DFT results

Pd3TeS3Se2 in Cm | r²SCAN | lowest optical phonon at the zone centre (negative if imaginary): 77.35 cm⁻¹